Simulation summary

amorphous Al66La22Y12 oxide
functional: r²SCAN+rVV10
remark: a learned potential made the glass; this method failed its lab check; its conductivities tend to be low
Allen-Feldman thermal conductivity (100 K): 0.414 W/(m K)
Allen-Feldman thermal conductivity (150 K): 0.598 W/(m K)
Allen-Feldman thermal conductivity (200 K): 0.733 W/(m K)
Allen-Feldman thermal conductivity (250 K): 0.831 W/(m K)
Allen-Feldman thermal conductivity (400 K): 0.993 W/(m K)
Allen-Feldman thermal conductivity (500 K): 1.05 W/(m K)

amorphous In–Ge–Se (12 at.% In, 23 at.% Ge and 65 at.% Se)
functional: r²SCAN+rVV10
remark: a learned potential made the glass; this method failed its lab check; its conductivities tend to be low
Allen-Feldman thermal conductivity (600 K): 0.161 W/(m K)

amorphous silicon-carbon (46 at.% Si and 54 at.% C, ρ = 2.310 g/cm³)
functional: r²SCAN+rVV10
remark: a learned potential made the glass; this method failed its lab check; its conductivities tend to be low
Allen-Feldman thermal conductivity (100 K): 0.438 W/(m K)
Allen-Feldman thermal conductivity (150 K): 0.684 W/(m K)
Allen-Feldman thermal conductivity (200 K): 0.855 W/(m K)
Allen-Feldman thermal conductivity (250 K): 0.970 W/(m K)
Allen-Feldman thermal conductivity (400 K): 1.14 W/(m K)
Allen-Feldman thermal conductivity (500 K): 1.19 W/(m K)

amorphous Si-O-N (N/(N+O) = 0.3)
functional: r²SCAN+rVV10
remark: a learned potential made the glass; the cells have voids; this method failed its lab check; its conductivities tend to be low
Allen-Feldman thermal conductivity (100 K): 0.427 W/(m K)
Allen-Feldman thermal conductivity (150 K): 0.634 W/(m K)
Allen-Feldman thermal conductivity (200 K): 0.784 W/(m K)
Allen-Feldman thermal conductivity (250 K): 0.896 W/(m K)
Allen-Feldman thermal conductivity (400 K): 1.10 W/(m K)
Allen-Feldman thermal conductivity (500 K): 1.17 W/(m K)

amorphous La60Ti25Zr10Ta5 oxide
functional: r²SCAN+rVV10
remark: a learned potential made the glass; this method failed its lab check; its conductivities tend to be low
Allen-Feldman thermal conductivity (100 K): 0.399 W/(m K)
Allen-Feldman thermal conductivity (150 K): 0.537 W/(m K)
Allen-Feldman thermal conductivity (200 K): 0.635 W/(m K)
Allen-Feldman thermal conductivity (250 K): 0.703 W/(m K)
Allen-Feldman thermal conductivity (400 K): 0.809 W/(m K)
Allen-Feldman thermal conductivity (500 K): 0.841 W/(m K)

amorphous Sn0.52Ga0.27In0.11Zn0.1Ox
functional: r²SCAN+rVV10
remark: a learned potential made the glass; this method failed its lab check; its conductivities tend to be low
Allen-Feldman thermal conductivity (600 K): 0.932 W/(m K)

amorphous Ta0.38Ga0.26Ti0.22Si0.14Ox
functional: r²SCAN+rVV10
remark: a learned potential made the glass; this method failed its lab check; its conductivities tend to be low
Allen-Feldman thermal conductivity (100 K): 0.366 W/(m K)
Allen-Feldman thermal conductivity (150 K): 0.495 W/(m K)
Allen-Feldman thermal conductivity (200 K): 0.586 W/(m K)
Allen-Feldman thermal conductivity (250 K): 0.654 W/(m K)
Allen-Feldman thermal conductivity (400 K): 0.773 W/(m K)
Allen-Feldman thermal conductivity (500 K): 0.813 W/(m K)

amorphous Al0.54Ti0.46Ox
functional: r²SCAN+rVV10
remark: a learned potential made the glass; this method failed its lab check; its conductivities tend to be low
Allen-Feldman thermal conductivity (100 K): 0.536 W/(m K)
Allen-Feldman thermal conductivity (150 K): 0.830 W/(m K)
Allen-Feldman thermal conductivity (200 K): 1.05 W/(m K)
Allen-Feldman thermal conductivity (250 K): 1.22 W/(m K)
Allen-Feldman thermal conductivity (400 K): 1.49 W/(m K)
Allen-Feldman thermal conductivity (500 K): 1.58 W/(m K)

amorphous tin indium zinc oxide (Sn0.62In0.26Zn0.12O1.75)
functional: r²SCAN+rVV10
remark: a learned potential made the glass; this method failed its lab check; its conductivities tend to be low
Allen-Feldman thermal conductivity (100 K): 0.433 W/(m K)
Allen-Feldman thermal conductivity (150 K): 0.575 W/(m K)
Allen-Feldman thermal conductivity (200 K): 0.673 W/(m K)
Allen-Feldman thermal conductivity (250 K): 0.742 W/(m K)
Allen-Feldman thermal conductivity (400 K): 0.849 W/(m K)
Allen-Feldman thermal conductivity (500 K): 0.881 W/(m K)

amorphous Ga39In39Zn22 oxide
functional: r²SCAN+rVV10
remark: a learned potential made the glass; this method failed its lab check; its conductivities tend to be low
Allen-Feldman thermal conductivity (600 K): 0.876 W/(m K)

amorphous SiNH (atomic ratio Si:N:H = 74:17:9, ρ = 2.413 g/cm³)
functional: r²SCAN+rVV10
remark: a learned potential made the glass; this method failed its lab check; its conductivities tend to be low
Allen-Feldman thermal conductivity (100 K): 0.409 W/(m K)
Allen-Feldman thermal conductivity (150 K): 0.551 W/(m K)
Allen-Feldman thermal conductivity (200 K): 0.635 W/(m K)
Allen-Feldman thermal conductivity (250 K): 0.687 W/(m K)
Allen-Feldman thermal conductivity (400 K): 0.757 W/(m K)
Allen-Feldman thermal conductivity (500 K): 0.776 W/(m K)

amorphous Hf65Ti19La16 oxide
functional: r²SCAN+rVV10
remark: a learned potential made the glass; this method failed its lab check; its conductivities tend to be low
Allen-Feldman thermal conductivity (600 K): 0.949 W/(m K)

amorphous Al57Si23K20 oxide
functional: r²SCAN+rVV10
remark: a learned potential made the glass; the cells have voids; this method failed its lab check; its conductivities tend to be low
Allen-Feldman thermal conductivity (600 K): 1.00 W/(m K)

amorphous Si85O9H6 at 2.171 g/cm³
functional: r²SCAN+rVV10
remark: a learned potential made the glass; this method failed its lab check; its conductivities tend to be low
Allen-Feldman thermal conductivity (100 K): 0.399 W/(m K)
Allen-Feldman thermal conductivity (150 K): 0.519 W/(m K)
Allen-Feldman thermal conductivity (200 K): 0.586 W/(m K)
Allen-Feldman thermal conductivity (250 K): 0.625 W/(m K)
Allen-Feldman thermal conductivity (400 K): 0.676 W/(m K)
Allen-Feldman thermal conductivity (500 K): 0.690 W/(m K)

amorphous Ge13Te87
functional: r²SCAN+rVV10
remark: a learned potential made the glass; this method failed its lab check; its conductivities tend to be low
Allen-Feldman thermal conductivity (600 K): 0.130 W/(m K)

amorphous Ge–As–Se (26 at.% Ge, 15 at.% As and 59 at.% Se)
functional: r²SCAN+rVV10
remark: a learned potential made the glass; this method failed its lab check; its conductivities tend to be low
Allen-Feldman thermal conductivity (600 K): 0.154 W/(m K)

amorphous Ta0.5Ti0.3Bi0.2Ox
functional: r²SCAN+rVV10
remark: a learned potential made the glass; this method failed its lab check; its conductivities tend to be low
Allen-Feldman thermal conductivity (100 K): 0.349 W/(m K)
Allen-Feldman thermal conductivity (150 K): 0.488 W/(m K)
Allen-Feldman thermal conductivity (200 K): 0.592 W/(m K)
Allen-Feldman thermal conductivity (250 K): 0.669 W/(m K)
Allen-Feldman thermal conductivity (400 K): 0.797 W/(m K)
Allen-Feldman thermal conductivity (500 K): 0.838 W/(m K)

amorphous Al0.59Si0.41Ox
functional: r²SCAN+rVV10
remark: a learned potential made the glass; this method failed its lab check; its conductivities tend to be low
Allen-Feldman thermal conductivity (100 K): 0.464 W/(m K)
Allen-Feldman thermal conductivity (150 K): 0.690 W/(m K)
Allen-Feldman thermal conductivity (200 K): 0.856 W/(m K)
Allen-Feldman thermal conductivity (250 K): 0.979 W/(m K)
Allen-Feldman thermal conductivity (400 K): 1.19 W/(m K)
Allen-Feldman thermal conductivity (500 K): 1.27 W/(m K)

amorphous HfLaOx (Hf:La = 92:8)
functional: r²SCAN+rVV10
remark: a learned potential made the glass; this method failed its lab check; its conductivities tend to be low
Allen-Feldman thermal conductivity (100 K): 0.416 W/(m K)
Allen-Feldman thermal conductivity (150 K): 0.576 W/(m K)
Allen-Feldman thermal conductivity (200 K): 0.700 W/(m K)
Allen-Feldman thermal conductivity (250 K): 0.790 W/(m K)
Allen-Feldman thermal conductivity (400 K): 0.934 W/(m K)
Allen-Feldman thermal conductivity (500 K): 0.978 W/(m K)

amorphous silicon-carbon (42 at.% Si and 58 at.% C, ρ = 2.582 g/cm³)
functional: r²SCAN+rVV10
remark: a learned potential made the glass; this method failed its lab check; its conductivities tend to be low
Allen-Feldman thermal conductivity (600 K): 1.44 W/(m K)

amorphous In0.51Ge0.29W0.2Ox
functional: r²SCAN+rVV10
remark: a learned potential made the glass; this method failed its lab check; its conductivities tend to be low
Allen-Feldman thermal conductivity (600 K): 0.722 W/(m K)

amorphous Bi0.58Nb0.42Ox
functional: r²SCAN+rVV10
remark: a learned potential made the glass; this method failed its lab check; its conductivities tend to be low
Allen-Feldman thermal conductivity (100 K): 0.297 W/(m K)
Allen-Feldman thermal conductivity (150 K): 0.401 W/(m K)
Allen-Feldman thermal conductivity (200 K): 0.478 W/(m K)
Allen-Feldman thermal conductivity (250 K): 0.534 W/(m K)
Allen-Feldman thermal conductivity (400 K): 0.624 W/(m K)
Allen-Feldman thermal conductivity (500 K): 0.653 W/(m K)

amorphous Ti0.68La0.32Ox
functional: r²SCAN+rVV10
remark: a learned potential made the glass; this method failed its lab check; its conductivities tend to be low
Allen-Feldman thermal conductivity (600 K): 1.11 W/(m K)

amorphous Hf58Sc23Al19 oxide
functional: r²SCAN+rVV10
remark: a learned potential made the glass; this method failed its lab check; its conductivities tend to be low
Allen-Feldman thermal conductivity (600 K): 1.04 W/(m K)